With r2SCAN+U, we obtain for Na2MgMn2O6 (#12) a hole band mass in a direction inclined at 4° to [100] of 3.0 m_e, a b-axis hole effective mass of 4.5 m_e and an effective hole mass along a direction tilted 4° from the normal to the a–b plane of 7.9 m_e.

Calculations on KTlHfF6 (#163) with r2SCAN yield a mh (∥ ab) of 1.9 m_e and a hole effective mass along the c axis of 1.5 m_e.

Calculations on RbNCl (#14) with r2SCAN+rVV10 yield a hole effective mass along the c axis of 2.2 m_e and a b-axis hole effective mass of 2.3 m_e.

Calculations on RbCrCl3 (#2) with r2SCAN+U+rVV10 yield a hole mass 10° off [01−1] of 13 m_e.

Calculations on SnC5ONH4SCl (P-1) with r2SCAN+rVV10 yield a hole band mass in a direction inclined at 10° to [100] of 1.0 m_e, an effective hole mass along a direction tilted 13° from the normal to the a–b plane of 3.2 m_e and a mh* (10° from b) of 5.4 m_e.

Calculations on RaSr2Mn2Si4O14 (C2) with r2SCAN+U yield a hole effective mass at 4° from the c axis of 5.2 m_e.

With r2SCAN+rVV10, we obtain for Tl2SnIBrCl2 (#107) a mh (∥ ab) of 0.14 m_e and a hole effective mass along the c axis of 4.9 m_e.

With r2SCAN+rVV10, we obtain for FrPt2Se3 (#166) a mh (∥ ab) of 1.6 m_e and a hole effective mass along the c axis of 3.3 m_e.

With r2SCAN+U, we obtain for Co2HTeO6 (#1) a hole mass 12° off [1−11] of 14 m_e, a hole mass 16° off [110] of 25 m_e and a hole mass 13° off [1−1−1] of 34 m_e.

Calculations on LiAlBr4 (I-4) with r2SCAN+rVV10 yield a mh (∥ ab) of 4.6 m_e and a hole effective mass along the c axis of 3.2 m_e.

Calculations on Cs2RbPaO4 (#10) with r2SCAN yield a hole mass 12° off [10−1] of 1.0 m_e, a hole mass 14° off [101] of 4.6 m_e and a b-axis hole effective mass of 5.5 m_e.

Calculations on BaLaAuTe3 (#11) with r2SCAN+rVV10 yield a b-axis hole effective mass of 0.26 m_e, a hole effective mass at 13° from the normal to the bc plane of 2.6 m_e and a hole effective mass at 13° from the c axis of 11 m_e.